Calculated properties

1. copper(II) tantalate (space group Pmmm): DFT (r2SCAN) unit cell volume (72 atoms) 849.6 Å³, volume per atom 11.80 Å³
2. Hf2CO (space group R-3m): MACE-MPA-0 (machine-learned potential) unit-cell volume (hexagonal axes) 146.3 Å³, number of formula units Z 3
3. L12 PtPd3 (space group Pm-3m): PET-OMat-S (machine-learned potential) unit cell volume (Z = 1) 61.30 Å³
4. PbCs2F6 (space group P-3m1): DFT (PBEsol) volume of the unit cell 177.9 Å³, number of formula units Z 1